We ran r²SCAN + spin-orbit coupling on hole-type charge carriers in La3Au3Sb4 in I-43d (remark: The undoped crystal's own electrons and holes change the coefficient by 10 μV/K or more up to 10¹⁸ per cm³ at 600 K and up to 10¹⁹ at 900 K, and the second set's often at heavier doping and lower temperature too. Those values, of which some even have their sign reversed, hang on the gap, and on giving electrons and holes the same relaxation time. r2SCAN usually makes a gap too narrow. HSE06 gives these bands a gap of 0.77 eV) and found that its S at carrier concentration 1e+18 cm⁻³ and T = 900 K is -234 uV/K, its S at carrier concentration 1e+19 cm⁻³ and T = 900 K is 152 uV/K, its S at carrier concentration 1e+20 cm⁻³ and T = 900 K is 331 uV/K and its S at carrier concentration 1e+21 cm⁻³ and T = 900 K is 148 uV/K.
When hole-type charge carriers in SrHfTeO6 in P-31c is calculated with r²SCAN + spin-orbit coupling, the S at carrier concentration 1e+18 cm⁻³ and T = 900 K is 835 uV/K, the S at carrier concentration 1e+19 cm⁻³ and T = 900 K is 637 uV/K, the S at carrier concentration 1e+20 cm⁻³ and T = 900 K is 439 uV/K and the S at carrier concentration 1e+21 cm⁻³ and T = 900 K is 242 uV/K.
We ran HSE06 + spin-orbit coupling on hole-type charge carriers in ordered Mg0.25Hg0.75Te in I-42m and found that its S at carrier concentration 1e+18 cm⁻³ and T = 900 K is 79 uV/K, its S at carrier concentration 1e+19 cm⁻³ and T = 900 K is 396 uV/K, its S at carrier concentration 1e+20 cm⁻³ and T = 900 K is 221 uV/K and its S at carrier concentration 1e+21 cm⁻³ and T = 900 K is 86 uV/K.
When holes in La6WO12 in R-3 is calculated with r²SCAN + spin-orbit coupling (remark: The holes are so heavy that they may hop rather than move in bands, which the calculation assumes), the S at carrier concentration 1e+18 cm⁻³ and T = 900 K is 853 uV/K, the S at carrier concentration 1e+19 cm⁻³ and T = 900 K is 654 uV/K, the S at carrier concentration 1e+20 cm⁻³ and T = 900 K is 456 uV/K and the S at carrier concentration 1e+21 cm⁻³ and T = 900 K is 256 uV/K.
We ran HSE06 + spin-orbit coupling on hole-type charge carriers in double perovskite Ca2MgTeO6 and found that its S at carrier concentration 1e+18 cm⁻³ and T = 900 K is 880 uV/K, its S at carrier concentration 1e+19 cm⁻³ and T = 900 K is 682 uV/K, its S at carrier concentration 1e+20 cm⁻³ and T = 900 K is 483 uV/K and its S at carrier concentration 1e+21 cm⁻³ and T = 900 K is 287 uV/K.
We ran HSE06 + spin-orbit coupling on hole-type charge carriers in Bi2InS4F in C2/m and found that its S at carrier concentration 1e+18 cm⁻³ and T = 900 K is 800 uV/K, its S at carrier concentration 1e+19 cm⁻³ and T = 900 K is 602 uV/K, its S at carrier concentration 1e+20 cm⁻³ and T = 900 K is 405 uV/K and its S at carrier concentration 1e+21 cm⁻³ and T = 900 K is 215 uV/K.
We ran HSE06 + spin-orbit coupling on hole-type charge carriers in K2LiAlH6 in R-3m and found that its S at carrier concentration 1e+18 cm⁻³ and T = 900 K is 715 uV/K, its S at carrier concentration 1e+19 cm⁻³ and T = 900 K is 516 uV/K, its S at carrier concentration 1e+20 cm⁻³ and T = 900 K is 320 uV/K and its S at carrier concentration 1e+21 cm⁻³ and T = 900 K is 139 uV/K.
When electron carriers in ordered Mg0.5Zn0.5O in I-42d is calculated with HSE06 + spin-orbit coupling, the S at carrier concentration 1e+18 cm⁻³ and T = 900 K is -492 uV/K, the S at carrier concentration 1e+19 cm⁻³ and T = 900 K is -296 uV/K and the S at carrier concentration 1e+20 cm⁻³ and T = 900 K is -124 uV/K.